Simulation summary

At the PET-OMAD-S+D3(BJ) (machine-learned potential) level, CdZn2PBr3 in Pm, No. 6 shows a volume of the conventional unit cell of 179.5 Å³ and a number of atoms in the cell of 7.
At the PBE+D3(BJ) level, Sr2CaMgF8 in I4/mmm shows a volume of the conventional unit cell of 345.5 Å³ and a number of atoms in the cell of 24.
According to r2SCAN+rVV10, NaPd2Pb in Fm-3m has a volume of the conventional unit cell (Z = 4) of 285.9 Å³.
At the r²SCAN level, Ti3Ru2Ga in P4/mmm shows a volume of the conventional unit cell of 88.58 Å³, a number of formula units Z of 1 and a volume per atom of 14.76 Å³.
At the HSE level, CuBe2GaS4 in I-4, No. 82 shows a volume of the conventional unit cell of 262.6 Å³ and a number of formula units Z of 2.
According to r²SCAN, scheelite-type RbO4I has a volume of the conventional unit cell (24 atoms) of 454.6 Å³.
According to r²SCAN, CaNi2P2 in I4/mmm, No. 139 has a volume of the conventional unit cell of 140.8 Å³ and a number of atoms in the cell of 10.
According to LDA, Ge in C2/m has a volume of the conventional unit cell (16 atoms) of 364.0 Å³ and a volume per atom of 22.75 Å³.
At the SCAN level, cubic perovskite cesium calcium fluoride shows a volume of the conventional unit cell of 91.27 Å³ and a number of atoms in the cell of 5.
At the r²SCAN level, Lu3PtAu2In3 in P-62m, No. 189 shows a volume of the conventional unit cell (Z = 1) of 192.3 Å³ and a volume per atom of 21.37 Å³.
According to r2SCAN+rVV10, LaPS in Pnma has a volume of the conventional unit cell (Z = 8) of 553.2 Å³.
At the r²SCAN level, Mn9Co7 in Pm-3m shows a volume of the conventional unit cell (16 atoms) of 189.3 Å³ and a volume per atom of 11.83 Å³.